DFT results

With r²SCAN, we obtain for LiAg5F8 [C2, no. 5] an energy above hull of 33 meV/atom, a cohesive energy of 3.13 eV/atom and a density of 6.26 g/cm³.

Calculations on SrCa2SnO [P4/mmm, no. 123] with LDA yield a lowest optical phonon at the zone centre (negative if imaginary) of 94.87 cm⁻¹.

Calculations on a SiO2 (101) [P41212]/BiO2 (100) [C2/c] junction with r2SCAN+rVV10 yield a shortest distance across of 1.60 Å.

With DD-RSH-CAM, we obtain for P vacancy in Ca3Ga2P4 [C2/c] (site 8f at 0.15 0.09 0.94) (remark: further charges may be stable) a transition level above valence band (+1/0) of 0.93 eV, a transition level below conduction band (+1/0) of 0.90 eV, a transition level above valence band (0/-1) of 1.01 eV, a transition level below conduction band (0/-1) of 0.82 eV, a transition level above valence band (-1/-3) of 1.79 eV and a transition level below conduction band (-1/-3) of 0.05 eV.